| Compound | Theory | Atomisation energy per atom [eV/atom] | expt. |
|---|---|---|---|
| tistarite (titanium sesquioxide) | r²SCAN | 6.74 | cohesive energy = 6.641 eV per atom (heats of formation) |
| Au (gold) | r²SCAN | 3.42 | cohesive energy = 3.8 eV per atom (298 K) |